Computed values

C4H32N2O20P4Zn (P-1)
functional: r²SCAN+rVV10 shifted to the HSE06 gap
static index of refraction (electronic only): 1.54
ion-clamped dielectric constant: 2.39
optical constant n at 589 nm: 1.55
zero-frequency electronic birefringence Δn(0): 0.036
birefringence Δn at 589 nm: 0.036
Abbe number (ν$_d$): 78